Calculated properties

Compound, Functional, Remark, Result
KYS₂(101̄4)/ZnSe(110) stack, r2SCAN+rVV10, -, work of separation 0.538 J/m²; shortest distance across 2.39 Å; interface dipole -1.35 eV
P6/mmm NdGa2(10-12) on Fd-3m ZnRh2O4(100), r2SCAN+rVV10, this method failed a lab check: work of separation, work of separation 4.38 J/m²
SrCO₃(001)/Ba₃P₄(010) stack, r2SCAN+rVV10, -, work of separation 0.53 J/m²; shortest distance across 2.63 Å; interface dipole -1.61 eV
rock salt-structured VC(001)/RuAl(110) interface, r2SCAN+rVV10, -, work of separation 3.27 J/m²; work of adhesion (at most twice the metal's surface energy) 3.27 J/m²; contact angle 77.8 degrees; spacing 1.91 Å
"BaSiN₂(010)/YScO₃(001) stack, coincidence cell 2", r2SCAN+rVV10, -, work of separation 0.772 J/m²; shortest distance across 2.48 Å; interface dipole -2.09 eV
Pt₆Si₅(001)/MoO₃(100) stack, r2SCAN+rVV10, this method failed a lab check: work of separation, work of separation 1.22 J/m²
MgPd(110)/TiN(100) stack, r2SCAN+rVV10, -, work of separation 1.54 J/m²; shortest distance across 2.37 Å; contact potential 1.40 eV
cubic NbN(100)/TiIr₃(100) stack, r2SCAN+rVV10, -, work of separation 3.75 J/m²; shortest distance across 2.21 Å; contact potential -1.86 eV
HgCdTe₂(001) [zincblende (100)]/Ca₄Bi₂O(001) stack, r2SCAN+rVV10, -, work of separation 0.65 J/m²; shortest distance across 3.03 Å; interface dipole 0.92 eV
Ag(001) on W-ended WC(0001) (tungsten carbide structure), r2SCAN+rVV10, -, work of separation 3.20 J/m²; work of adhesion (at most twice the metal's surface energy) 2.59 J/m²; contact angle 0 degrees; spacing 2.34 Å
MgCl₂(0001)/SbI₃(0001) stack, r2SCAN+rVV10, -, work of separation 0.159 J/m²; shortest distance across 3.72 Å; interface dipole -0.0191 eV
AgIn₅Se₈(001)/AlInP₂(100) [zincblende (110)] stack, r2SCAN+rVV10, -, work of separation 0.36 J/m²; shortest distance across 2.43 Å; interface dipole 0.23 eV
Ru(0001) on HfO2(001) (tetragonal zirconia structure), r2SCAN+rVV10, this method failed a lab check: a work of adhesion's change between two substrates, work of separation 1.56 J/m²; work of adhesion (at most twice the metal's surface energy) 1.56 J/m²; contact angle 121 degrees
Cu₆Sn₅(110)/InI(111) stack, r2SCAN+rVV10, this method failed a lab check: work of separation, work of separation 0.60 J/m²
CoGa(110)/InP(110) stack, r2SCAN+rVV10, this method failed a lab check: work of separation, work of separation 1.79 J/m²
Rh(111) on TiAl-ended Ti3AlC(111) (antiperovskite structure), r2SCAN+rVV10, this method failed its lab check, work of separation 5.95 J/m²; work of adhesion (at most twice the metal's surface energy) 5.34 J/m²; contact angle 0 degrees
YGe(001)/Cu₃TaSe₄(110) stack, r2SCAN+rVV10, this method failed a lab check: work of separation, work of separation 1.25 J/m²
I4/mmm MoSi2(101) on Fd-3m La2Zr2O7(110), r2SCAN+rVV10, this method failed a lab check: work of separation, work of separation 0.88 J/m²
"Y₂C₃(110)/PtCoO₂(0001) stack, coincidence cell 2", r2SCAN+rVV10, -, work of separation 4.92 J/m²; shortest distance across 2.12 Å; contact potential -4.95 eV
fluorite-structured CaF₂(110)/Pt(001) interface, r2SCAN+rVV10, this method failed a lab check: a work of adhesion's change between two substrates, work of separation 0.64 J/m²; work of adhesion (at most twice the metal's surface energy) 0.64 J/m²; contact angle 138 degrees
HfO₂(111) (baddeleyite type)/CoAl(110) interface, r2SCAN+rVV10, this method failed a lab check: a work of adhesion's change between two substrates, work of separation 1.40 J/m²; work of adhesion (at most twice the metal's surface energy) 1.40 J/m²; contact angle 118 degrees
Ba₂ZnN₂(110)/CuScS₂(112̄0) stack, r2SCAN+rVV10, -, work of separation 1.36 J/m²; shortest distance across 2.02 Å; interface dipole -2.04 eV
"hexagonal Si₃N₄(0001)/AlP(111)B stack, coincidence cell 2", r2SCAN+rVV10, -, work of separation 2.65 J/m²; shortest distance across 1.95 Å; interface dipole 0.581 eV
rhombohedral oxyfluoride-structured YOF(0001)/Zn(0001) interface, r2SCAN+rVV10, this method failed a lab check: a work of adhesion's change between two substrates, work of separation 0.39 J/m²; work of adhesion (at most twice the metal's surface energy) 0.39 J/m²; contact angle 109 degrees
Pt3Sn(111) on LaOCl(001) (matlockite structure), r2SCAN+rVV10, this method failed a lab check: a work of adhesion's change between two substrates, work of separation 0.38 J/m²; work of adhesion (at most twice the metal's surface energy) 0.38 J/m²; contact angle 141 degrees
Re(0001) on ZrC(001) (rock salt structure), r2SCAN+rVV10, -, work of separation 3.46 J/m²; work of adhesion (at most twice the metal's surface energy) 3.46 J/m²; contact angle 85.4 degrees; spacing 2.17 Å
Ta-terminated ε-Fe2N-structured Ta₂N(0001)/Fe(110) interface, r2SCAN+rVV10, this method failed its lab check, work of separation 5.01 J/m²; work of adhesion (at most twice the metal's surface energy) 5.01 J/m²; contact angle 40 degrees
Fm-3m ScS(100) on C2/c Pd5B2(11-1), r2SCAN+rVV10, -, work of separation 2.08 J/m²; shortest distance across 2.38 Å; contact potential -2.06 eV
Mg₄Ta₂O₉(0001)/AlN(101̄0) stack, r2SCAN+rVV10, -, work of separation 1.94 J/m²; shortest distance across 1.87 Å; interface dipole -2.25 eV
P-3m1 La2O3(0001) on P2/c GdTaO4(010), r2SCAN+rVV10, -, work of separation 1.40 J/m²; shortest distance across 2.29 Å; interface dipole -1.25 eV
CoGa₃(100)/Fe(100) stack, r2SCAN+rVV10, -, work of separation 3.79 J/m²; shortest distance across 2.43 Å
SrNb₄O₆(001)/PdSe(001) stack, r2SCAN+rVV10, this method failed a lab check: work of separation, work of separation 1.77 J/m²